{"compound": "BaTe2O6", "space_group": "Cmcm", "method": "MACE-MPA-0 (machine-learned potential)", "conventional cell volume (36 atoms) [Å³]": 563.8}
{"compound": "Zn₄Ga₃", "space_group": "Immm, no. 71", "method": "r2SCAN meta-GGA", "volume of the conventional unit cell (14 atoms) [Å³]": 218.5, "volume per atom [Å³]": 15.61}
{"compound": "vanadium(II) oxide (VO)", "space_group": "Cmc2₁, no. 36", "method": "r2SCAN+U+rVV10", "unit cell volume [Å³]": 636.2, "number of atoms in the cell": 64}
{"compound": "double perovskite LiBa₂ReO₆", "space_group": "Fm-3m, no. 225", "method": "DFT (PBE)", "cell volume [Å³]": 548.8, "number of atoms in the cell": 40}
{"compound": "Al5Co2MnPtNi", "space_group": "Pm", "method": "PET-OMat-S (machine-learned potential)", "unit-cell volume (Z = 1) [Å³]": 125.0, "volume per atom [Å³]": 12.50}
{"compound": "MnTcO₃", "space_group": "R32, no. 155", "method": "HSE06 hybrid DFT", "cell volume (hexagonal axes, 30 atoms) [Å³]": 336.0}
{"compound": "ErCo9Si2", "space_group": "I41/amd", "method": "r2SCAN meta-GGA", "volume of the conventional unit cell [Å³]": 578.4, "number of formula units Z": 4}
{"compound": "Na₂Si₂₅C₂₄H₁₅I", "space_group": "P1, no. 1", "method": "r2SCAN meta-GGA", "unit cell volume [Å³]": 823.4, "number of formula units Z": 1}
{"compound": "tungsten triselenide (WSe₃)", "space_group": "P4/nmm, no. 129", "method": "r2SCAN meta-GGA", "unit-cell volume (Z = 2) [Å³]": 279.3, "volume per atom [Å³]": 34.92}
{"compound": "TiTaC", "space_group": "P3m1", "method": "r2SCAN meta-GGA", "volume of the unit cell [Å³]": 40.31, "number of formula units Z": 1}
{"compound": "C₁₁H₈Br₃HgN₃O", "space_group": "C2/m, no. 12", "method": "r2SCAN+rVV10", "cell volume (108 atoms) [Å³]": 1409}
{"compound": "Cd₃SSe₂", "space_group": "Cc, no. 9", "method": "Stillinger-Weber (force field)", "unit cell volume [Å³]": 640.9, "number of formula units Z": 4}
{"compound": "ScAlPAs", "space_group": "Pmm2, no. 25", "method": "DFT (PBEsol)", "unit-cell volume (4 atoms) [Å³]": 96.32}
{"compound": "PtAu₂Zn", "space_group": "P4/mmm, no. 123", "method": "DFT (PBEsol)", "unit cell volume (4 atoms) [Å³]": 62.24, "volume per atom [Å³]": 15.56}
{"compound": "NiCu", "space_group": "C2/m, no. 12", "method": "PET-OMat-S (machine-learned potential)", "unit cell volume (8 atoms) [Å³]": 89.50, "volume per atom [Å³]": 11.19}
{"compound": "Ti₂TaCN₂", "space_group": "Immm, no. 71", "method": "r2SCAN meta-GGA", "unit-cell volume [Å³]": 121.1, "number of formula units Z": 2}